First-principles data

Task: estimate the PET-OMat-S (machine-learned potential) result for GeSi7C2 in Imm2 (remark: without LO-TO splitting).
Answer: maximum zone-center phonon frequency (no LO-TO splitting) 698 cm⁻¹

Task: estimate the hybrid DFT (HSE06) result for GdOCl in P4/nmm.
Answer: calculated smallest direct band-gap energy E_g,dir 6.15 eV

Q: What does DFT (r2SCAN) give for Al23V4 in P6_3/mmc?
A: The root mean square atomic displacement (V, ∥ c, 298 K) is 0.059 Å, the rms vibrational amplitude of vanadium in a direction perpendicular to c at 298 K is 0.061 Å, the root mean square atomic displacement (Al, ∥ c, 298 K) is 0.082 Å and the rms vibrational amplitude of aluminum in a direction perpendicular to c at 298 K is 0.086 Å.

Q: What does DFT (r2SCAN) give for P in place of Si at the interface of Al(001) on Si(001) (1.69×10¹⁴ per cm²) (remark: a lone dopant may differ; an idealized interface; this method failed its lab check)?
A: The Δφ_Bn, doped minus clean interface is -0.11 eV.